Calculated properties

crystal	space group	functional	result
Ti2ZnGa	P4/mmm	DFT (PBEsol)	Θ_D (elastic) 403.7 K
Ag5InSn	P4/mmm	HSE12	D(E) averaged from about 0.4 eV below to about 0.4 eV above E_F 0.311 states/eV per atom